Calculated properties

cubic LaMg(100)/cubic ScB12(100) junction; r2SCAN+rVV10; work of separation W_sep: 3.28 J/m²; minimum interfacial distance: 2.44 Å; Φ(LaMg) − Φ(ScB12): -2.53 eV